Computed values

## ScAlO3 (space group P63/mmc)
r²SCAN, averaged at 300 K, over all directions results
avg. m_h*: 1.21 m₀